DFT results

Within r2SCAN, with a core hole, Ba₃Au₃InO₆ (R-3m) is found to have a mean O 1s core-level binding energy from core-hole calculations of 528.56 eV and a range of O 1s core-level binding energies across sites of 0.00 eV.
Within r2SCAN, with a core hole, tetragonal BaWO₄ (element: O) is found to have a mean O 1s core-level binding energy from core-hole calculations of 527.93 eV and a range of O 1s core-level binding energies across sites of 0.00 eV.